Task: estimate the r²SCAN result for Ca4Bi2O [I4/mmm].
Answer: volume of the conventional unit cell (14 atoms) 370.3 Å³

Task: estimate the r²SCAN result for Np1 S3 Y2 [I4/mmm, no. 139].
Answer: volume of the conventional unit cell (12 atoms) 258.5 Å³

Q: What does r²SCAN+SOC give for BaPtTe [I41md]?
A: The volume of the conventional unit cell is 349.3 Å³, the number of formula units Z is 4 and the volume per atom is 29.11 Å³.

Q: What does r²SCAN give for scandium aluminate [R3c, no. 161]?
A: The volume of the conventional unit cell (hexagonal axes, Z = 6) is 292.7 Å³.

Q: What does PBE give for YIn2GaN4 [I4/mmm]?
A: The volume of the conventional unit cell (Z = 2) is 205.0 Å³.

Task: estimate the PET-OMat-S (machine-learned potential) result for famatinite-type In3GaAs4.
Answer: volume of the conventional unit cell 449.5 Å³, number of formula units Z 2 and volume per atom 28.09 Å³

Task: estimate the PBEsol result for Hf1 O4 V1 [I4_1md, no. 109].
Answer: volume of the conventional unit cell (24 atoms) 263.9 Å³

Task: estimate the PET-OMAD-S (machine-learned potential) result for Ag3Pd [Pm-3m].
Answer: volume of the conventional unit cell (Z = 1) 64.12 Å³